We ran rev-vdW-DF2 on joséite-B (Bi4Te2S) (substrate: InAs(111)) and found that its epitaxial strain on InAs(111) (best simple match) is 0.9 %, its epitaxial strain on InAs(111) at the optimal symmetry-conserving lattice match is 0.9 %, its in-plane strain for the best simple symmetry-conserving match to (111)-oriented InAs is 0.9 % and its minimal coincident interface area (MCIA) with InAs(111) at 2% tolerance is 16 Å².